Computed values

trigonal sodium lithium zinc sulfide (NaLiZnS2) (P3m1, trigonal) by DFT (r2SCAN) => number of electrons in occupied 3d states per Zn atom 10, occupied Zn 3d band center relative to the valence band maximum -6.16 eV, number of electrons in occupied 3p states per S atom 5.3, occupied S 3p band center relative to the valence band maximum -1.81 eV
rhombohedral Ba4Cr2WMoO12 (R-3m, rhombohedral) by r2SCAN+U => largest magnetic moment from the spin density integrated over an atomic sphere 2.34 μB
orthorhombic MgRhPt2 intermetallic (Cmmm, orthorhombic) by DFT (r2SCAN) => resistivity–mean free path product along the worst axis 8.26 ×10⁻¹⁶ Ω m²
orthorhombic yttrium aluminum oxide (YAlO3) (Pmc21, orthorhombic) by DFT (r2SCAN) (remark: signs depend on the cell's orientation) => piezoelectric charge coefficient d15 3.0 pC/N, piezoelectric charge coefficient d24 9.5 pC/N, piezoelectric charge coefficient d31 -16.9 pC/N, piezoelectric charge coefficient d32 14.6 pC/N, piezoelectric charge coefficient d33 21.7 pC/N
κ-Al2O3, Co incorporated on the Al sublattice, Wyckoff position 4a (0.18, 0.66, 0.01) by r2SCAN with HSE06 band edges => unpaired-spin count for q = +1 1, unpaired-spin count for q = 0 0.00, unpaired-spin count for q = -1 3, unpaired-spin count for q = -2 2
monoclinic NpGe2F8 (C2/m, monoclinic) by r2SCAN+rVV10 => VB effective density of states at room temperature 1.2e+21 per cm³, energy offset ΔE to the next same-spin valence band 0.05 eV, energy separation between the spin-up and spin-down valence-band maxima 0.18 eV
rhombohedral KLu(SeO4)2 (R-3, rhombohedral) by DFT (r2SCAN) => energy above hull (E_hull) 5 meV atom⁻¹, E_coh 4.41 eV per atom, density 4.51 g/cm³
tetragonal LaNaOSe (P4/nmm, tetragonal) by DFT-PBEsol => minimum optical phonon frequency ω_min at the Γ point (imaginary modes negative) 57.55 1/cm, orientationally averaged electronic relative permittivity ε_r,∞ 5.527, mean long-wavelength refractive index 2.351, optical birefringence (extraordinary minus ordinary) -0.113
Cu4FeGe2S7 (C2), at 300 K by DFT (r2SCAN) => phonon frequency below which 50% of the heat is carried for a grain size of 100 nm 50 1/cm, phonon frequency below which 90% of the heat is carried for a grain size of 100 nm 85 1/cm
TiB2 in contact with Ge (111) by DFT (r2SCAN) => interfacial energy σ 1.82 J/m^2
orthorhombic titanium nickel boride (TiNiB3) (Cmcm, orthorhombic) by DFT (r2SCAN) => Re(ε) at 633 nm 4.9, imaginary part of the dielectric function at 633 nm 23
R-3 ZnPdF6(01-12) on R-3m CdCN2(01-12) by r2SCAN+rVV10 => interfacial work of separation 0.658 J/m^2, shortest interatomic distance across the interface 2.26 angstrom, interface dipole Δ 2.34 eV
orthorhombic rubidium lithium gallium fluoride (RbLiGaF6) (Imma, orthorhombic) by DFT (r2SCAN) => d_NN(Ga–F) 1.86 angstrom, d_NN(Li–F) 1.96 angstrom, d_NN(Rb–F) 2.92 angstrom
rhombohedral yttrium zirconium niobium nitride (Y3Zr3NbN8) (R-3m, rhombohedral) by DFT (r2SCAN) => K_0 201 GPa
trigonal calcium tantalum oxide (Ca5Ta4O15) (P-3c1, trigonal) by DFT (r2SCAN) => average energy of the polar longitudinal-optic modes 71 meV
orthorhombic La2Zn2Sn intermetallic (Cmmm, orthorhombic) by DFT (r2SCAN) => K_0 61 GPa